Calculated properties

compound, symmetry, system, theory, remark, result
hexagonal Ti4CuAlN2, No. 187, -, DFT (r2SCAN), -, mean Bader basin volume (Ti) 9.9 Å³; mean Bader basin volume (Cu) 19.1 Å³; mean Bader basin volume (Al) 20.7 Å³; mean Bader basin volume (N) 11.1 Å³
B8 MgTe, -, tellurium interstitial, hybrid DFT (HSE06), further charges may be stable, transition level above valence band (+2/0) 0.06 eV; transition level below conduction band (+2/0) 1.45 eV
Ti3C2 MXene, No. 194, -, "r2SCAN+DMFT at 600 K with a fixed double counting, paramagnetic", -, "paramagnet's gap by DMFT 0.0 eV; mass enhancement by DMFT 1.12; electronic heat capacity coefficient γ by DMFT, per formula unit 3.5 mJ/(mol K²); instantaneous local moment by DMFT 1.53 μB; lasting local moment by DMFT 0.07 μB"
orthorhombic MnAl2Ge, No. 63, -1.5% isotropic strain within the (010) plane, PBEsol+DMFT, -, calculated band gap 0.00 eV
tetragonal Ta9VO25, No. 82, conduction electrons, r2SCAN with spin–orbit coupling, -, highest power factor over relaxation time (300 K) 4.9 ×10¹⁰ W/(m K² s); highest power factor over relaxation time (600 K) 6.4 ×10¹⁰ W/(m K² s); highest power factor over relaxation time (900 K) 7.6 ×10¹⁰ W/(m K² s)
BaNi3As2, C2/m, -, DFT (r2SCAN), "metallic, and in good metals electrons carry most of the heat", bulk over shear modulus 2.93; longitudinal sound speed 3.89 km/s; transverse sound speed 1.88 km/s; mean sound speed 2.12 km/s; Debye temperature 240 K; minimum lattice thermal conductivity 0.62 W/(m K)
rhombohedral RbHoSe2, No. 166, T = 300 K, r2SCAN+rVV10, -, frequency below which heat is carried in 100 nm grains (50%) 58 cm-1; frequency below which heat is carried in 100 nm grains (90%) 115 cm-1
tetragonal Ag2Au9In, No. 123, -, DFT (r2SCAN), -, bulk modulus 136 GPa